First-principles data

tetragonal LaRhAs (space group I41md, #109) by r2SCAN => magnetic moment per formula unit 0.00 μB
monoclinic potassium ferrate(VI) (space group C2/m, #12) by r2SCAN => total spin moment 0.00 μB per formula unit
tetragonal EuZnSbF (space group P4/nmm, #129) by HSE06 (remark: other calculations of this phase find no net moment) => net magnetic moment per f.u. 7.00 μB
orthorhombic Ba2BiSb2 (space group Immm, #71) by r2SCAN+rVV10 => net magnetic moment 0.00 μB/formula unit